| Compound | Space group | Functional | Remark | Result |
|---|---|---|---|---|
| Be2C3 | Pnnm, orthorhombic | vdW-DF3-opt1 | - | conventional cell volume 81.24 Å³; number of formula units Z 2 |
| Ta5Au | Cmmm | PET-MAD-S 1.6 (machine-learned potential) | - | unit-cell volume (12 atoms) 213.2 Å³ |
| Si6C5Ge | Cm, monoclinic | PBE | - | conventional cell volume 287.9 Å³; number of formula units Z 2; volume per atom 12.00 Å³ |
| ZrCd2 | P63/mmc | SevenNet-l3i5 (machine-learned potential) | - | volume of the unit cell 263.5 Å³; number of atoms in the cell 12 |
| Li2HgSnS2Te2 | Fmm2, orthorhombic | PBEsol+D3(BJ) | - | volume of the conventional unit cell (Z = 4) 813.5 Å³ |
| Sr2TiVO6 | P4/mmm, tetragonal | PET-OMat-S (machine-learned potential) | - | cell volume V 121.0 Å³; number of formula units Z 1 |
| ZrIrPtZn | I-4m2, tetragonal | PBEsol | - | volume of the unit cell (8 atoms) 124.9 Å³; volume per atom 15.62 Å³ |
| Ge5Se4S | Cmc21 | r2SCAN+rVV10 | - | unit-cell volume (80 atoms) 1863 Å³ |
| PbGe5 | P21, monoclinic | PET-MAD-S 1.6 (machine-learned potential) | - | cell volume V (Z = 2) 280.9 Å³; volume per atom 23.41 Å³ |
| Ru3Sn7 | Im-3m, cubic | OFR2 | - | unit cell volume 818.4 Å³; number of formula units Z 4 |
| Cd2STe | C2/m, monoclinic | PBEsol | - | cell volume 563.5 Å³; number of formula units Z 6 |
| alpha-strontium metatantalate | - | SCAN | - | cell volume 469.1 Å³; number of formula units Z 4; volume per atom 13.03 Å³ |
| Hf4CN3 | Pm-3m | PBE | - | unit-cell volume (Z = 1) 95.80 Å³; volume per atom 11.97 Å³ |
| VFe4 | I4/mmm, tetragonal | TM | doubtful | volume of the unit cell 114.8 Å³; number of atoms in the cell 10 |
| CuInHfS4 | Imma, orthorhombic | r2SCAN | - | cell volume 576.5 Å³; number of formula units Z 4 |
| FePd5 | R32, rhombohedral | PET-OMat-S (machine-learned potential) | - | cell volume (hexagonal axes) 267.4 Å³; number of atoms in the cell 18 |
| AlB2-type YB2 | P6/mmm | PBEsol | - | unit cell volume 35.47 Å³; number of formula units Z 1; volume per atom 11.82 Å³ |
| YZrCo3Al | R3m | vdW-DF-cx | - | conventional cell volume (hexagonal axes, Z = 3) 264.8 Å³ |
| Y3Pt7Ag2 | R-3m, rhombohedral | r2SCAN | - | unit cell volume (hexagonal axes, Z = 3) 673.2 Å³ |
| rhombohedral Sb | R-3m | MS2 | - | cell volume (hexagonal axes, 6 atoms) 175.9 Å³; volume per atom 29.32 Å³ |
| VMoC | P21/c, monoclinic | r2SCAN | - | cell volume 138.8 Å³; number of atoms in the cell 12; volume per atom 11.57 Å³ |
| ilmenite CdSnO3 | R-3 | PET-MAD-S 1.6 (machine-learned potential) | - | conventional cell volume (hexagonal axes) 390.1 Å³; number of formula units Z 6 |
| Na2BaSrH6 | R3, rhombohedral | r2SCAN | - | cell volume V (hexagonal axes) 469.8 Å³; number of atoms in the cell 30; volume per atom 15.66 Å³ |
| YAuOSe | P4/nmm, tetragonal | MS-PBEl | - | volume of the unit cell (8 atoms) 146.1 Å³; volume per atom 18.26 Å³ |